## CaFe2Al3 in Cmcm
r2SCAN results
calcium 3d density of states at the Fermi energy per eV per calcium atom: 0.27
iron 3d density of states at the Fermi energy per eV per iron atom: 0.71
aluminum 3p density of states at the Fermi energy per eV per aluminum atom: 0.21

## Sr2Bi3 in Pnna
r2SCAN+rVV10 results
strontium 4d density of states at the Fermi energy per eV per strontium atom: 0.12
bismuth 6s density of states at the Fermi energy per eV per bismuth atom: 0.025
bismuth 6p density of states at the Fermi energy per eV per bismuth atom: 0.31